Computed values

## epsilon-MoO$_3$
r²SCAN+D4 results
density-of-states mass of the electrons: 2.62 mₑ
electrons' least distance to the next band, among the states near their edge: 0.05 eV
electron mass in the lightest direction: 0.61 mₑ
electrons' distance to the next band at their edge: 0.08 eV
density-of-states mass of the holes: 5.24 mₑ
holes' least distance to the next band, among the states near their edge: 0.00 eV

## PbSb2O6 in P-31m
DFT-r2SCAN results
density-of-states mass of the electrons: 0.43 mₑ
electron mass in the lightest direction: 0.39 mₑ
electron mass in the heaviest direction: 0.59 mₑ
electrons' distance to the next band at their edge: 3.04 eV
density-of-states mass of the holes: 1.17 mₑ
hole mass in the lightest direction: 0.52 mₑ

## B3AsP2 in R3m
DFT-r2SCAN results
density-of-states mass of the electrons: 2.561 mₑ
electron mass in the lightest direction: 0.26 mₑ
electron mass in the heaviest direction: 1.06 mₑ
electrons' distance to the next band at their edge: 0.84 eV
density-of-states mass of the holes: 0.68 mₑ
hole mass in the lightest direction: 0.32 mₑ

## CaSn3GeTe5 in Cm
r²SCAN+rVV10 results
density-of-states mass of the electrons: 0.43 mₑ
electron mass in the lightest direction: 0.07 mₑ
electron mass in the heaviest direction: 1.27 mₑ
electrons' distance to the next band at their edge: 0.37 eV
density-of-states mass of the holes: 0.30 mₑ
hole mass in the lightest direction: 0.05 mₑ